- Na₆PoO₅ in I4mm: r2SCAN + SOC hole-band spin splitting 0.00 meV, CB spin splitting 120 meV
- C₃H₈ClNO₂ in P2₁2₁2₁: r2SCAN + SOC hole-band spin splitting 9 meV, CB spin splitting 0.00 meV